At the PET-OMAD-S (machine-learned potential) level, hexagonal ZnPtSc in P-62m shows a cell volume of 151.6 Å³, a number of atoms in the cell of 9 and a volume per atom of 16.85 Å³.
According to r2SCAN, monoclinic AgGe2P3 in Cc has a cell volume (Z = 4) of 500.1 Å³ and a volume per atom of 20.84 Å³.
At the r²SCAN+rVV10 level, Sr4YTe5 in I4/m shows a cell volume (20 atoms) of 697.0 Å³.
At the r2SCAN level, tetragonal Ag2LiSb in I4/mmm shows a cell volume (Z = 2) of 150.8 Å³.
According to PET-OMat-S (machine-learned potential), trigonal Cu5Mo2Ti3 in P3m1 has a cell volume of 143.5 Å³ and a number of formula units Z of 1.
At the vdW-DF-cx level, monoclinic TaNO in C2/m shows a cell volume (Z = 8) of 323.2 Å³.
At the MEAM (force field) level, Mn2Co3Ni3 in Pmm2 shows a cell volume of 89.92 Å³ and a number of formula units Z of 1.
According to BLYP, WZ InAs has a cell volume of 127.5 Å³ and a number of formula units Z of 2.
At the PBEsol level, tetragonal MgSe in I-4m2 shows a cell volume (4 atoms) of 104.6 Å³.
At the AM05 level, rhombohedral SnSi4 in R-3m shows a cell volume (hexagonal axes, 30 atoms) of 683.3 Å³ and a volume per atom of 22.78 Å³.
At the r2SCAN level, orthorhombic PtIrMoW in Pmmm shows a cell volume (4 atoms) of 59.92 Å³.
At the r2SCAN level, monoclinic NaTiO5P in C2/c shows a cell volume (Z = 4) of 359.0 Å³.
According to mBEEF, orthorhombic ZnAgMg in Imma has a cell volume of 207.2 Å³, a number of formula units Z of 4 and a volume per atom of 17.27 Å³.
At the PBEsol level, triclinic Al6Ga4InScN12 in P1 (remark: doubtful: it relaxed to a cell whose proportions differ from the given one's by over 8%) shows a cell volume (Z = 1) of 274.1 Å³ and a volume per atom of 11.42 Å³.
At the r2SCAN level, tetragonal Ga4PtPd3Sr2 in P-4m2 shows a cell volume of 199.1 Å³ and a number of atoms in the cell of 10.
According to PBEsol, Pt2CoNi5 in Immm has a cell volume (Z = 2) of 188.5 Å³.